Within LDA, ZnGeAs2 in R3m is found to have a unit-cell volume (hexagonal axes) of 263.9 Å³ and a number of atoms in the cell of 12.
orthorhombic strontium gold copper germanide SrAu2CuGe in Imm2 was studied in r²SCAN, where its unit-cell volume equals 209.3 Å³ and its number of atoms in the cell equals 10.
Within GGA-PBE, orthorhombic O4 Si1 Sn1 in C2221 is found to have a unit-cell volume of 420.1 Å³ and a number of formula units Z of 4.
Within r2SCAN+rVV10, monoclinic tungsten titanium oxide WTiO4 in P21 is found to have a unit-cell volume of 118.0 Å³ and a number of formula units Z of 2.
orthorhombic platinum tin sulfide PtSnS in Pca21 was studied in r²SCAN, where its unit-cell volume (12 atoms) equals 233.9 Å³.
monoclinic calcium iridium germanide CaIrGe in P21/c was studied in r²SCAN, where its unit-cell volume (Z = 4) equals 239.0 Å³.
Within MACE-MPA-0 (machine-learned potential), monoclinic ordered Ge0.5Si0.5O2 in C2 is found to have a unit-cell volume of 395.9 Å³ and a number of atoms in the cell of 24.
Within GGA-PBE, FePt in Pm-3m (remark: not the ground state) is found to have a unit-cell volume (2 atoms) of 28.53 Å³.
rhombohedral lead cadmium zirconium telluride PbCdZrTe4 in R3m was studied in SevenNet-l3i5 (machine-learned potential), where its unit-cell volume (hexagonal axes, 21 atoms) equals 704.1 Å³.
Within r²SCAN, orthorhombic Ta-Sn compound TaSn in Cmmm is found to have a unit-cell volume (12 atoms) of 276.4 Å³.
Within r²SCAN, cubic F6 Pd1 Sb1 in Fm-3m is found to have a unit-cell volume (Z = 4) of 592.6 Å³.
rock salt neptunium monoantimonide was studied in HSE12s, where its unit-cell volume equals 240.0 Å³, its number of atoms in the cell equals 8 and its volume per atom equals 30.00 Å³.
tetragonal C1 N1 Zr2 in I41/amd was studied in rVV10, where its unit-cell volume (16 atoms) equals 206.0 Å³ and its volume per atom equals 12.87 Å³.
CsLiI2 in P4/nmm was studied in GAM, where its unit-cell volume equals 361.8 Å³, its number of formula units Z equals 2 and its volume per atom equals 45.22 Å³.
Within HSE, CsCuAl2S4 in Pma2 is found to have a unit-cell volume (16 atoms) of 432.2 Å³ and a volume per atom of 27.01 Å³.
Within r²SCAN, rhombohedral Zr-Ru-Al compound Zr2RuAl3 in R-3m is found to have a unit-cell volume (hexagonal axes) of 307.4 Å³ and a number of formula units Z of 3.